Computed values

crystal & space group & method & result \\
\hline
HfTiC & No. 65 & MACE-MPA-0 (machine-learned potential) & cell volume V (Z = 4) 175.7 Å³; volume per atom 14.64 Å³ \\
Ta6Nb & No. 148 & SevenNet-0 (machine-learned potential) & cell volume V (hexagonal axes) 384.4 Å³; number of formula units Z 3; volume per atom 18.30 Å³ \\